Computed values

Compound; Symmetry; Functional; Phonon contribution to the entropy (T = 50 K) [J/(mol K)]; Phonon contribution to the entropy (T = 100 K) [J/(mol K)]; Phonon contribution to the entropy (T = 200 K) [J/(mol K)]; Phonon contribution to the entropy (T = 298 K) [J/(mol K)]; Phonon contribution to the entropy (T = 600 K) [J/(mol K)]; Phonon contribution to the entropy (T = 1000 K) [J/(mol K)]
Ga2Ca2Se2S3; P-3m1, No. 164; r2SCAN+rVV10; 26.1; 88.2; 199.8; 279.0; 428.4; 541.8
LaSF (lanthanum fluorosulfide); P4/nmm, No. 129; r2SCAN meta-GGA; 6.6; 25.5; 61.8; 88.2; 138.3; 176.1
Ba2Y(CO3)2F3; Pbcn; r2SCAN meta-GGA; 27; 90; 213; 307; 501; 664
La2Zr2O7 (lanthanum zirconate); C2/m, No. 12; r2SCAN meta-GGA; 23; 76; 177; 260; 429; 563
VP4; C2/c; r2SCAN meta-GGA; 3.5; 18.5; 61.0; 98.5; 177.0; 238.5
AuRb3Ge4; Pmmn, No. 59; r2SCAN meta-GGA; 88.8; 185.6; 308.0; 384.0; 521.6; 623.2
Ti2CuO5; C2/c, No. 15; r2SCAN meta-GGA; 5.6; 28.8; 88.0; 141.6; 260.0; 357.6
chalcopyrite copper aluminum diselenide (CuAlSe2); -; r2SCAN meta-GGA; 16.8; 47.6; 97.6; 132.8; 199.6; 249.6